Simulation summary

According to PBE+U, Ba5Ni2VO10 (space group I4/mmm) has a V/N of 16.1 Å^3/atom.
At the r2SCAN+rVV10 level, Ba₂SiSe₄ (space group Pnma, orthorhombic) shows an electron effective mass along b of 0.30 mₑ, an electron effective mass along c of 0.58 mₑ and an electron effective mass along [100] of 3.5 mₑ.
According to r2SCAN with HSE06 band edges, Br on S's site in IrSiS (space group P21/c) (in the growth that favours it most) (remark: further charges may be stable) has a formation energy E_f of the defect with charge +1 for a Fermi level at the top of the valence band of 1.11 eV and a formation energy E_f of the defect with charge 0 for a Fermi level at the top of the valence band of 2.89 eV.
At the r2SCAN+rVV10 level, Cu₂PSe₄F (space group P4̄2m, tetragonal) shows a ρ of 4.94 g/cm^3, a decomposition energy ΔE_d (compound minus competing phases) of 36 meV per atom, an atomization energy per atom of 3.46 eV per atom and a total DOS at the Fermi energy of 0.75 per eV per atom.
According to r2SCAN+rVV10 with HSE06 band edges, cubic ZrO₂(110) on a cubic Cs₂SnCl₆(110) substrate, lattice match 2 has a valence-band offset (ZrO₂ minus Cs₂SnCl₆) of 1.22 eV and a conduction-band offset (ZrO₂ minus Cs₂SnCl₆) of 2.29 eV.
At the r²SCAN level, Ga₃AsS₃ (space group Cm, monoclinic) shows a r2SCAN high-frequency relative permittivity of 7.20.
At the PBEsol level, Fe₂SrSb₂ (space group P3̄m1, trigonal) shows an elastic stiffness constant C13 of 55.45 GPa, an elastic stiffness constant C33 of 101.2 GPa, an elastic stiffness constant C44 of 33.53 GPa, a maximum spin magnetic moment on a single atom of 2.417 μ_B, a Hill-averaged Poisson ratio of 0.364 and a speed of sound (longitudinal, polycrystalline) of 3.644 km s⁻¹.
According to r²SCAN, lithium scandate (space group I4₁/amd, tetragonal) has an ε_∞ of 3.94, an ionic dielectric constant of 19.1, an index of refraction of 1.98, a birefringence of 0.011, a reflectance in the transparent region below the gap of 0.109 and an α_e of 4.79 Å³ per formula unit.
According to r2SCAN+rVV10, skutterudite Ir₂Sn₃Te₃ (space group R3̄, rhombohedral) has a distance to the convex hull of 0.0 meV per atom, an atomization energy per atom of 4.59 eV per atom, a ρ of 9.08 g/cm^3 and a ΔE_f with SOC of -0.437 eV per atom.
According to r2SCAN+U, MoScMgO₄ (space group Imma, orthorhombic) has an electron effective mass along c of 1.8 mₑ, an electron effective mass along [100] of 2.1 mₑ and an electron effective mass along b of 5.8 mₑ.
According to r2SCAN+rVV10, MgLuRbS₃ (space group Cmcm, orthorhombic) has a V/N of 25.5 Å^3/atom.
At the r2SCAN+rVV10 level, AgPt₂Fe (space group P4/mmm, tetragonal) shows a lowest q = 0 optical phonon frequency ν_opt (minus sign if imaginary) of 77.10 1/cm.